Formula	Space group	Method	Calculated minimum direct gap minus fundamental gap from G0W0, excluding exciton binding [eV]
Zn3Se2S	Cc, monoclinic	G₀W₀@r2SCAN	0.00
Hg2Cd2ZnSe5	I-4m2, tetragonal	G₀W₀@r2SCAN	0.00